Computed values

Sr₂MnTiO₆ [No. 123], at 600 K by r²SCAN+U -> lattice thermal conductivity (κ_l) along [100] 3.8 W/m·K, κ_ph ∥ b 3.8 W/m·K, κ_L,c 4.7 W/m·K
Y₂InBi [No. 63] by r²SCAN+rVV10 -> ratio of absorption cross-section to particle volume for a small sphere suspended in water at wavelengths of 400 to 700 nm 15 μm²/μm³, ratio of absorption cross-section to particle volume for a small sphere suspended in water at wavelengths of 700 to 1350 nm 5.5 μm²/μm³
HfZr2C3 [C2/m] by r2SCAN -> average Bader volume per Hf atom 11.3 Å3, average Bader volume per Zr atom 11.4 Å3, average Bader volume per C atom 14.4 Å3
Fm-3m NbC(100) on Fm-3m Cu(111), fit 4 by r²SCAN+rVV10 -> work of interfacial separation 2.31 J m⁻², minimum atom–atom distance between film and substrate 2.02 Å, contact potential -1.20 eV
Ta₂Co₇ [No. 12], on the lattice of Hf2Co7 by PBEsol -> magnetization M 0.7 μB per atom
LaSiP₂H [No. 29], temperature: 300 by Boltzmann equation in PET-MAD, on a structure that the potential relaxed and DFT didn't -> coherence (tunnelling) conductivity normalised to total κ_L at 300 K (BTE, MLIP force constants) 1.66 %, MLIP-BTE ratio of four-phonon to total scattering for heat-conducting modes at T = 300 K 5.3 %, MFP below which phonons contribute 50% of κ_lat at 300 K (ML potential, BTE) 38.7 nm, lattice thermal conductivity κ_a at 300 K (Boltzmann transport, ML potential) 7.77 W/m·K, κ_lat along the b axis at 300 K from the phonon Boltzmann equation with a machine-learned potential 3.95 W/m·K, κ_ph ∥ c (300 K, BTE, ML potential) 10.21 W/m·K
Fe13Si2 [P-1] by r2SCAN -> PDOS(E_F) of iron 3d orbitals per eV per atom of Fe 0.43, PDOS(E_F) of silicon 3p orbitals per eV per atom of Si 0.22
KNbSI₄ [No. 5] by G0W0@r²SCAN -> onset of fast impact ionization (II) by conduction electrons in one-shot GW 6.17 eV, G0W0 electron lifetime at 15 eV above the CBM 0.78 fs, one-shot GW band gap adopted for the impact-ionization rate calculation 2.45 eV